Y₆PTe₃S₂ (C2/m, No. 12) | r²SCAN+rVV10 | plasma energy ħω_p: 2.96 eV | RMS Fermi velocity: 5.27 ×10⁵ m/s | electrical resistivity times electron MFP: 31.1 ×10⁻¹⁶ Ω m² | lowest plasma frequency ωp: 1.78 eV | plasma frequency along the direction where it is highest: 3.46 eV | product of bulk resistivity and mean free path (ρ0λ) along the optimal axis: 23.5 ×10⁻¹⁶ Ω m²
MgTi2O5 (Cmc21) | DFT (r2SCAN) | maximum Pockels coefficient r_max: 9.45 pm/V | maximum n³r: 111 pm/V | largest n³r divided by the dielectric constant along the field: 2.17 pm/V
CrO3 (Pnma), (310) surface, no spin | r²SCAN+rVV10 | E_surf: 0.38 J/m^2
Fe₂CsSe₃ (Cmcm, No. 63), (010) slab, Cs termination above Se | r²SCAN+rVV10 | scalar surface stress ½ Tr f (positive if tensile): 0.1 N/m
CuPd₆Pa (P4/mmm, No. 123) | DFT (r2SCAN) | Pa 6d partial density of states at the Fermi level per eV per Pa atom: 0.37 | Pa 5f partial density of states at the Fermi level per eV per Pa atom: 0.24 | Pd 4d partial density of states at the Fermi level per eV per Pd atom: 0.097 | Cu 3d partial density of states at the Fermi level per eV per Cu atom: 0.24
AlBiAsO₆ (P3̄1c, No. 163), CB electrons | HSE06 + SOC | Seebeck coefficient at 300 K and a carrier concentration of 1e+18 cm⁻³: 4 μV K⁻¹ | Seebeck coefficient at 300 K and a carrier concentration of 1e+19 cm⁻³: 4 μV K⁻¹ | Seebeck coefficient at 300 K and a carrier concentration of 1e+20 cm⁻³: -1 μV K⁻¹ | Seebeck coefficient at 300 K and a carrier concentration of 1e+21 cm⁻³: -33 μV K⁻¹
P-3m1 Ge2Sb2Te5(0001) on Fm-3m LaP(100) | r²SCAN+rVV10 | work of interfacial separation: 0.50 J/m^2 | shortest distance across the interface: 3.34 angstrom | dipole-induced potential shift at the interface: 0.46 eV
CaN₄H₁₆B₂ (C2/m, No. 12) | r²SCAN+rVV10 | second-order elastic constant C46: 2.2 GPa
yttrium scandate (YScO₃) (Pnma, No. 62), Mg incorporated on the Y sublattice, in the growth that favours it most | r²SCAN with HSE06 band edges | defect formation enthalpy with the Fermi energy at midgap: -0.18 eV
ZnSn₃O₄ (Amm2, No. 38), -3% biaxial strain in the (001) plane, other dimensions held | MACE-MPA-0+D3(BJ) (machine-learned potential) | lowest optical phonon frequency at Γ (imaginary shown as negative): 42.05 1/cm
MoNb₂Se₄Te₂ (P6̄m2, No. 187) | r²SCAN+rVV10 | mass per unit volume: 6.563 g/cm³ | average nearest-neighbor distance: 2.643 angstrom | a: 3.489 angstrom | cell parameter along the c axis: 20.47 angstrom | mean Nb-site bond distance (CN = 6): 2.608 angstrom
AgBS₂ (I4̄2d, No. 122) | DFT (r2SCAN) | frequency of the strongest IR mode: 647 1/cm | intensity of the strongest infrared line: 726 km/mol | total infrared absorption intensity: 1659 km/mol | maximum polar-mode LO frequency ωLO: 681 1/cm